Formula & Symmetry & Method & Result \\
\hline
CsTa2WTeSe3S2 & Amm2, orthorhombic & r2SCAN meta-GGA & volume of the conventional unit cell (40 atoms) 1130 Å³; volume per atom 28.25 Å³ \\
RuS2 & Pnnm & SevenNet-l3i5 (machine-learned potential) & volume of the conventional unit cell (6 atoms) 92.56 Å³ \\
Sc2Sn & P63/mmc, hexagonal & r2SCAN-L & volume of the conventional unit cell 134.6 Å³; number of atoms in the cell 6 \\
HgGeTe & P3m1 & rVV10 & volume of the conventional unit cell (Z = 1) 90.78 Å³ \\
AuCu3-type lanthanum tristannide & - & PET-OMat-S (machine-learned potential) & volume of the conventional unit cell (4 atoms) 111.8 Å³ \\
Pd2Cu9Au3 & I4/mmm & SevenNet-l3i5 (machine-learned potential) & volume of the conventional unit cell (Z = 2) 421.2 Å³ \\
SrSnGe2S6 & C2/c, monoclinic & r2SCAN+rVV10 & volume of the conventional unit cell 1005 Å³; number of atoms in the cell 40; volume per atom 25.12 Å³ \\
Rb2TlReO6 & Fm-3m, cubic & r2SCAN meta-GGA & volume of the conventional unit cell (Z = 4) 571.2 Å³ \\
ScZrTa3C5 & R3m, rhombohedral & r2SCAN meta-GGA & volume of the conventional unit cell (hexagonal axes) 350.7 Å³; number of atoms in the cell 30; volume per atom 11.69 Å³ \\
PdSc16W15N48 & P1, triclinic & r2SCAN meta-GGA & volume of the conventional unit cell (80 atoms) 928.8 Å³ \\
Ti5Co3 & P4/mmm & r2SCAN meta-GGA & volume of the conventional unit cell (Z = 1) 113.5 Å³; volume per atom 14.19 Å³ \\
KU2Se6 & C2/m & r2SCAN+rVV10 & volume of the conventional unit cell 1959 Å³; number of formula units Z 8 \\